Mg₂ZnO₃ in #71 was studied in r²SCAN, where its cell volume equals 113.3 Å³, its number of atoms in the cell equals 12 and its volume per atom equals 9.440 Å³. Zn₂SSe in #115 was studied in PBEsol+D3(BJ), where its volume of the conventional unit cell equals 80.45 Å³, its number of formula units Z equals 1 and its volume per atom equals 20.11 Å³. Within GGA-PBEsol, ZrHfMoSi₆ in #3 is found to have a unit-cell volume of 135.1 Å³ and a number of formula units Z of 1. Within PET-OMAD-S (machine-learned potential), CaMg₂BiAs in #156 is found to have a unit cell volume (5 atoms) of 130.5 Å³. Within HSE, KMo2O4 in P-1 is found to have a volume of the conventional unit cell of 186.8 Å³, a number of formula units Z of 2 and a volume per atom of 13.34 Å³. C₁₂H₁₂O₄ in #12 was studied in SCAN+rVV10, where its unit-cell volume (Z = 2) equals 461.0 Å³. Pt5NiSi3 in Amm2 was studied in GGA-PBEsol, where its unit cell volume (18 atoms) equals 251.1 Å³. Within r2SCAN+rVV10, C₂H₆CuISe in #14 is found to have a volume of the conventional unit cell of 580.4 Å³, a number of formula units Z of 4 and a volume per atom of 13.19 Å³. Within r2SCANh, NaNbO₃ in #161 is found to have a unit-cell volume (hexagonal axes, Z = 6) of 356.7 Å³. Sn₂GeTe₃ in #164 was studied in GGA-PBE, where its unit cell volume equals 188.3 Å³ and its number of formula units Z equals 1. NaGe₃SbTe₅ in #160 was studied in r2SCAN+rVV10, where its volume of the unit cell (hexagonal axes) equals 853.5 Å³ and its number of atoms in the cell equals 30. Cs₂ZnSnTe₄ in #121 was studied in PET-OMat-S (machine-learned potential), where its unit cell volume (16 atoms) equals 649.1 Å³ and its volume per atom equals 40.57 Å³.